Computed values

Within DFT-HSE06, alpha-Al2S3 is found to have a theoretical energy band gap of 4.11 eV. Experimentally, it has a band gap of 4.1 eV.
MoMnBa2O6 (Fm-3m) (at 10 GPa) was studied in DFT-PBEsol (remark: doubtful), where its theoretical energy band gap equals 0.00 eV.
Within DFT-HSE06, LuYO3 (Pnma) is found to have a theoretical energy band gap of 6.17 eV.
NaCl-type InP (-1% biaxial strain in the (001) plane) was studied in DFT-HSE06, where its theoretical energy band gap equals 0.00 eV. In the lab, unstrained InP (phase not stated) shows a band gap of 1.35 eV (direct, approximate).
Within DFT-HSE06, BiMn6O12P (F-43m) is found to have a theoretical energy band gap of 0.00 eV.
Within DFT-r2SCAN, RbClF4 (C2/c) is found to have a theoretical energy band gap of 4.11 eV.
Within HISS, the (110) surface of Sc2MoMn (P4mm) (8.5 Å film) is found to have a theoretical energy band gap of 0.00 eV.
PbSn2Si5 (P-42m) was studied in r2SCAN+SOC, where its theoretical energy band gap equals 0.15 eV.
Within DFT-HSE06, SnSi5N8 (Pm) (+6.75% shear strain between [010] and [001]) is found to have a theoretical energy band gap of 4.60 eV.
Within DFT-HSE06, SnScAgSe4 (Imma) is found to have a theoretical energy band gap of 0.21 eV.
Within DFT-HSE06, PbFrI2Br (P4/mmm) is found to have a theoretical energy band gap of 1.82 eV.
Within DFT-HSE06, HgZnSe2 (R3m) is found to have a theoretical energy band gap of 0.76 eV.